Calculated properties

tetragonal Sr4Mn4SnGe3 in I4mm, no. 107 by PET-OMat-S (machine-learned potential) (remark: not the ground state) -> volume of the unit cell (24 atoms) 603.0 Å³, volume per atom 25.12 Å³
tetragonal Zr2Sn in I4/mmm, no. 139 by PET-OMat-S (machine-learned potential) -> unit cell volume 135.8 Å³, number of formula units Z 2